HSE12 gives C₂Cr₃ (Cmcm, orthorhombic) (+1.2% uniaxial strain parallel to [010]) a density of states within about 0.2 eV of the Fermi level of 0.333 states/eV per atom, an energy relative to the unstrained cell of 1.839 meV/atom and a uniaxial stress, positive in tension of 5.731 GPa. BEEF-vdW gives NbNi₈ (I4/mmm, tetragonal) a density of states within about 0.2 eV of the Fermi level of 1.228 states/eV per atom, a spin polarisation near the Fermi level of -26.37 % and a largest spin moment on one atom of 0.157 μB. SOGGA predicts that Cu₆IrNi (P4/mmm, tetragonal) has a density of states within about 0.2 eV of the Fermi level of 0.742 states/eV per atom. DFT (r2SCAN) predicts that Co₆NiPd (Pmm2, orthorhombic) has a density of states within about 0.2 eV of the Fermi level of 0.799 states/eV per atom, a spin polarisation near the Fermi level of -66.00 % and a largest spin moment on one atom of 1.907 μB. DFT (LDA) predicts that CaCd3 (Pm-3m) (on the lattice of CaIn3) has a density of states within about 0.2 eV of the Fermi level of 0.578 states/eV per atom and a mean Fermi velocity of 7.869 10⁵ m/s. PBEsol+SOC predicts that CuGaY (C2/m, monoclinic) (using the YAgGa cell parameters) has a density of states within about 0.2 eV of the Fermi level of 0.563 states/eV per atom. DFT-PBEsol predicts that LaIrGaN (P4/nmm) (on the lattice of LaPtGaN) has a density of states within about 0.2 eV of the Fermi level of 0.398 states/eV per atom. DFT (r2SCAN) gives a (11-20) slab of C₂Nb₄SnZn (P-6m2, hexagonal) (7.9-Å-thick slab) a density of states within about 0.2 eV of the Fermi level of 0.609 states/eV per atom. PBEsol+SOC predicts that CsDyO₂ (R-3m, rhombohedral) (remark: doubtful: the run may have ended in a false, metastable or unconverged electronic or spin state) has a density of states within about 0.2 eV of the Fermi level of 1.341 states/eV per atom and a largest orbital moment on one atom, in size of 2.600 μB. DFT-PBEsol gives AgAuMgY (F-43m, cubic) a density of states within about 0.2 eV of the Fermi level of 0.626 states/eV per atom, a mean Fermi velocity of 5.900 10⁵ m/s, a shear modulus (Hill average) of 20.85 GPa, a Young's modulus (Hill average) of 57.81 GPa, an elastic constant C11 of 109.4 GPa and an elastic constant C12 of 72.87 GPa. DFT-PBEsol predicts that Fe₂MnNi₃ (P4/mmm, tetragonal) has a density of states within about 0.2 eV of the Fermi level of 1.025 states/eV per atom, a spin polarisation near the Fermi level of 25.57 % and a largest spin moment on one atom of 2.514 μB. hybrid DFT (HSE06) gives A15 Ta3Au (Pm-3n) a density of states within about 0.2 eV of the Fermi level of 0.918 states/eV per atom. MS2 predicts that Cu₂Rh (Fd-3m, cubic) has a density of states within about 0.2 eV of the Fermi level of 0.888 states/eV per atom, a spin polarisation near the Fermi level of -55.76 % and a largest spin moment on one atom of 0.562 μB. AM05 predicts that Cu₂GePd₃ (Cmmm, orthorhombic) (-3% uniaxial strain parallel to [010]) has a density of states within about 0.2 eV of the Fermi level of 0.254 states/eV per atom, an energy relative to the unstrained cell of 4.184 meV/atom and a uniaxial stress, positive in tension of -3.367 GPa. DFT (r2SCAN) predicts that CuLiTi₄ (Cmmm, orthorhombic) (using the Zr₄LiCu cell parameters) has a density of states within about 0.2 eV of the Fermi level of 0.847 states/eV per atom. DFT (r2SCAN) gives ordered In₀.₇₅Al₀.₂₅Sb (P2/m, monoclinic) (+3.6% shear, axes [100] and [010]) a density of states within about 0.2 eV of the Fermi level of 0.587 states/eV per atom, an energy relative to the unstrained cell of 2.570 meV/atom and a shear stress of 0.824 GPa. LDA (VWN)+SOC predicts that B1 CHf has a density of states within about 0.2 eV of the Fermi level of 0.139 states/eV per atom. DFT-PBEsol gives IrIn6 (P4/mmm) (-3% biaxial strain in the (001) plane) a density of states within about 0.2 eV of the Fermi level of 0.476 states/eV per atom and a mean in-plane stress, positive in tension of -2.205 GPa. HSE12s gives Nb₇Ta₂ (C2/m, monoclinic) a density of states within about 0.2 eV of the Fermi level of 1.203 states/eV per atom. DFT-PBEsol predicts that Pd₂PtYb (P4/mmm, tetragonal) ((001) in-plane biaxial strain of +1.6%, no out-of-plane cell relaxation) has a density of states within about 0.2 eV of the Fermi level of 0.960 states/eV per atom, a mean Fermi velocity of 3.363 10⁵ m/s, an energy relative to the unstrained cell of 7.569 meV/atom and a mean in-plane stress, positive in tension of 4.686 GPa. SCAN predicts that Al₃Pt₂ (P-3m1, trigonal) has a density of states within about 0.2 eV of the Fermi level of 0.167 states/eV per atom. MS1 gives ZrPd2Cu (I4/mmm) (-4.5% biaxial strain in the (110) plane) a density of states within about 0.2 eV of the Fermi level of 0.395 states/eV per atom and a mean Fermi velocity of 4.961 10⁵ m/s. hybrid DFT (HSE06) gives the (100) surface of Ba2In3Bi2 (C2/m) (11.5 Å film) a density of states within about 0.2 eV of the Fermi level of 0.430 states/eV per atom. optB86b-vdW predicts that a (110) slab of MnTiW₂ (F-43m, cubic) (4.3-Å-thick slab) has a density of states within about 0.2 eV of the Fermi level of 1.060 states/eV per atom.